Formula & Space group & Case & Theory & Remark & Result \\
\hline
triclinic C2H14CuF8N2O4V2 & No. 2 & - & r²SCAN+U+rVV10 & - & average Bader charge of F -0.75 e \\
rutile GeO2 & No. 136 & defect pair of the O vacancy and the O vacancy & HSE06 & shallow levels aren't counted & lowest stable q 0 e \\
tetragonal FeCo5Zn2B2 & No. 127 & - & r²SCAN & - & 2p-projected electron count per B site in the occupied bands 2.9; occupied B 2p band center relative to the Fermi level -4.69 eV \\
monoclinic CaBiS2Br & No. 12 & - & optB88-vdW & - & cell volume per atom 28 A^3/atom \\
monoclinic Li(H2Se)(SeH) & No. 12 & - & r²SCAN+rVV10 & - & E_hull 39 meV per atom; cohesive energy E_c 2.67 eV per atom; crystal density 2.43 g cm⁻³ \\
tetragonal Ag4Au4Sb & No. 139 & - & r²SCAN & - & reflectance (λ = 450 nm) 64 %; reflectance (λ = 550 nm) 68 %; reflectance (λ = 633 nm) 73 %; reflectance (λ = 650 nm) 72 % \\
monoclinic VAs2 & No. 12 & - & r²SCAN + spin-orbit coupling & The undoped crystal's own electrons and holes change the coefficient by 10 μV/K or more up to 10²¹ per cm³ at 300 K, up to 10²¹ at 600 K and up to 10²¹ at 900 K, and the second set's often at heavier doping and lower temperature too. Those values, of which some even have their sign reversed, hang on the overlap, and on giving electrons and holes the same relaxation time. r2SCAN can close a real gap. HSE06 gives these bands no gap & intrinsic Seebeck coefficient at 300 K -22 uV/K; intrinsic Seebeck coefficient at 600 K -27 uV/K; intrinsic Seebeck coefficient at 900 K -15 uV/K \\
tetragonal WCo2Ni & No. 123 & under uniaxial strain of +2.4% in the [001] direction & PBEsol & - & cell volume per atom 11 A^3/atom \\
tetragonal V5W4Pd & No. 123 & - & r²SCAN & - & total m_s (with SOC) 1.64 μB per formula unit \\
monoclinic Sr2Ag2Au & No. 12 & - & r²SCAN & - & shear elastic modulus 16.6 GPa; modulus of elasticity in tension 43.4 GPa; negative ratio of transverse to axial strain 0.31; crystal density 7.02 g cm⁻³; bulk modulus −V(∂P/∂V) 36.7 GPa; universal anisotropic index 0.43 \\
tetragonal Na4Sr4ZrTiO10 & No. 75 & - & G0W0 with spin-orbit coupling & - & calculated E_gap 6.1 eV \\
orthorhombic CaLaRhGa & No. 38 & - & r²SCAN & - & orbital-resolved DOS at E_F for Ca 3d (eV⁻¹ per Ca atom) 0.39; orbital-resolved DOS at E_F for La 5d (eV⁻¹ per La atom) 0.82; orbital-resolved DOS at E_F for La 4f (eV⁻¹ per La atom) 0.078; orbital-resolved DOS at E_F for Rh 4d (eV⁻¹ per Rh atom) 0.29; orbital-resolved DOS at E_F for Ga 4s (eV⁻¹ per Ga atom) 0.025; orbital-resolved DOS at E_F for Ga 4p (eV⁻¹ per Ga atom) 0.63 \\